DFT results

According to r2SCAN meta-GGA, sodium tetrafluoroaurate (NaAuF4) (space group I4/mcm) has a unit-cell volume of 328.9 Å³ and a number of formula units Z of 4.
At the OFR2 level, divanadium phosphide (V2P) (space group Pnma) shows a unit-cell volume (12 atoms) of 149.4 Å³.
At the PET-OMat-S (machine-learned potential) level, Sc4AlN5 (space group C2/m) shows a unit-cell volume of 219.4 Å³, a number of formula units Z of 2 and a volume per atom of 10.97 Å³.
At the SevenNet-l3i5 (machine-learned potential) level, Ru5Cu3 (space group Im-3m) shows a unit-cell volume of 213.5 Å³ and a number of formula units Z of 2.
According to r²SCAN+rVV10, α-titanium trichloride (space group R-3) has a unit-cell volume (hexagonal axes, Z = 6) of 562.1 Å³.
According to r²SCAN+rVV10, EuHgSnS4 (space group Ama2) has a unit-cell volume (Z = 4) of 698.9 Å³.
According to r2SCAN meta-GGA, cubic lithium antimonide has a unit-cell volume of 278.7 Å³, a number of formula units Z of 4 and a volume per atom of 17.42 Å³.
According to MACE-MPA-0 (machine-learned potential), MgScGaO4 (space group R3m) has a unit-cell volume (hexagonal axes, Z = 3) of 243.7 Å³.